Th3P4-type Th3Sb4 / r2SCAN + spin-orbit coupling (remark: The undoped crystal's own electrons and holes change the coefficient by 10 μV/K or more up to 10¹⁹ per cm³ at 300 K, up to 10²⁰ at 600 K and up to 10²⁰ at 900 K, and the second set's often at heavier doping and lower temperature too. Those values hang on the gap, and on giving electrons and holes the same relaxation time. r2SCAN usually makes a gap too narrow. HSE06 gives these bands a gap of 0.07 eV) / undoped Seebeck coefficient at 300 K in the density-of-states scattering model -177 uV/K / undoped Seebeck coefficient at 600 K in the density-of-states scattering model -122 uV/K / undoped Seebeck coefficient at 900 K in the density-of-states scattering model -88 uV/K
orthorhombic BaLa2In2S7 (space group Pbam) / r2SCAN + spin-orbit coupling / undoped Seebeck coefficient at 900 K in the density-of-states scattering model -965 uV/K
tetragonal Nb2Co2GaSb (space group I-42d) / r2SCAN + spin-orbit coupling (remark: The undoped crystal's own electrons and holes change the coefficient by 10 μV/K or more up to 10¹⁹ per cm³ at 900 K, and the second set's often at heavier doping and lower temperature too. Those values hang on the gap, and on giving electrons and holes the same relaxation time. HSE06 gives these bands a gap of 1.22 eV) / undoped Seebeck coefficient at 600 K in the density-of-states scattering model 156 uV/K / undoped Seebeck coefficient at 900 K in the density-of-states scattering model 37 uV/K
rhombohedral Bi6MoO12 (space group R-3) / r2SCAN + spin-orbit coupling / undoped Seebeck coefficient at 900 K in the density-of-states scattering model 219 uV/K
triclinic AgBiP2S6 (space group P-1) / r2SCAN + spin-orbit coupling (remark: The undoped crystal's own electrons and holes change the coefficient by 10 μV/K or more up to 10¹⁸ per cm³ at 900 K, and the second set's often at heavier doping and lower temperature too. Those values hang on the gap, and on giving electrons and holes the same relaxation time. r2SCAN usually makes a gap too narrow. HSE06 gives these bands a gap of 1.56 eV) / undoped Seebeck coefficient at 600 K in the density-of-states scattering model -827 uV/K / undoped Seebeck coefficient at 900 K in the density-of-states scattering model -536 uV/K
orthorhombic Ba2ZnBi2 (space group Ibam) / r2SCAN + spin-orbit coupling (remark: The undoped crystal's own electrons and holes change the coefficient by 10 μV/K or more up to 10²⁰ per cm³ at 300 K, up to 10²⁰ at 600 K and up to 10²⁰ at 900 K, and the second set's often at heavier doping and lower temperature too. Those values hang on the overlap, and on giving electrons and holes the same relaxation time. r2SCAN can close a real gap. HSE06 gives these bands no gap) / undoped Seebeck coefficient at 300 K in the density-of-states scattering model 65 uV/K / undoped Seebeck coefficient at 600 K in the density-of-states scattering model 58 uV/K / undoped Seebeck coefficient at 900 K in the density-of-states scattering model 49 uV/K
hexagonal YbGa2 (space group P6_3/mmc) / r2SCAN + spin-orbit coupling (remark: The undoped crystal's own electrons and holes change the coefficient by 10 μV/K or more up to 10²¹ per cm³ at 300 K, up to 10²¹ at 600 K and up to 10²¹ at 900 K, and the second set's often at heavier doping and lower temperature too. Those values, of which some even have their sign reversed, hang on the overlap, and on giving electrons and holes the same relaxation time. r2SCAN can close a real gap) / undoped Seebeck coefficient at 300 K in the density-of-states scattering model -93 uV/K / undoped Seebeck coefficient at 600 K in the density-of-states scattering model -91 uV/K / undoped Seebeck coefficient at 900 K in the density-of-states scattering model -66 uV/K
orthorhombic InAsSe3 (space group Cmc2_1) / HSE06 + spin-orbit coupling / undoped Seebeck coefficient at 600 K in the density-of-states scattering model -832 uV/K / undoped Seebeck coefficient at 900 K in the density-of-states scattering model -554 uV/K
cubic Ca3SiO (space group Pm-3m) / HSE06 + spin-orbit coupling / undoped Seebeck coefficient at 300 K in the density-of-states scattering model -120 uV/K / undoped Seebeck coefficient at 600 K in the density-of-states scattering model -45 uV/K / undoped Seebeck coefficient at 900 K in the density-of-states scattering model -15 uV/K
monoclinic InAl2As3 (space group Cc) / r2SCAN + spin-orbit coupling / undoped Seebeck coefficient at 900 K in the density-of-states scattering model -673 uV/K
cubic Ba2HfZrS6 (space group Fm-3m) / HSE06 + spin-orbit coupling / undoped Seebeck coefficient at 600 K in the density-of-states scattering model -975 uV/K / undoped Seebeck coefficient at 900 K in the density-of-states scattering model -656 uV/K
InAlO2 (space group R-3m) / r2SCAN + spin-orbit coupling (remark: The undoped crystal's own electrons and holes change the coefficient by 10 μV/K or more up to 10¹⁸ per cm³ at 300 K, up to 10¹⁹ at 600 K and up to 10¹⁹ at 900 K, and the second set's often at heavier doping and lower temperature too. Those values hang on the gap, and on giving electrons and holes the same relaxation time. r2SCAN usually makes a gap too narrow. HSE06 gives these bands a gap of 0.38 eV) / undoped Seebeck coefficient at 300 K in the density-of-states scattering model 452 uV/K / undoped Seebeck coefficient at 600 K in the density-of-states scattering model 263 uV/K / undoped Seebeck coefficient at 900 K in the density-of-states scattering model 190 uV/K
Bi3In5S12 (space group C2/m) / HSE06 + spin-orbit coupling / undoped Seebeck coefficient at 900 K in the density-of-states scattering model -912 uV/K
trigonal palladium thiophosphate (Pd3P2S8) (space group P-3m1) / r2SCAN + spin-orbit coupling / undoped Seebeck coefficient at 900 K in the density-of-states scattering model -271 uV/K
rhombohedral Li4Pt3Si (space group R32) / r2SCAN + spin-orbit coupling (remark: The undoped crystal's own electrons and holes change the coefficient by 10 μV/K or more up to 10²¹ per cm³ at 300 K, up to 10²¹ at 600 K and up to 10²¹ at 900 K, and the second set's often at heavier doping and lower temperature too. Those values hang on the overlap, and on giving electrons and holes the same relaxation time. HSE06 gives these bands no gap) / undoped Seebeck coefficient at 300 K in the density-of-states scattering model 17 uV/K / undoped Seebeck coefficient at 600 K in the density-of-states scattering model 25 uV/K / undoped Seebeck coefficient at 900 K in the density-of-states scattering model 25 uV/K
tetragonal Cd4BeTe5 (space group I-4) / r2SCAN + spin-orbit coupling / undoped Seebeck coefficient at 900 K in the density-of-states scattering model -761 uV/K